Calculated properties

formula, method, volume of the unit cell [Å³], number of atoms in the cell
α-pentatantalum trisilicide, vdW-DF2, 537.0, 32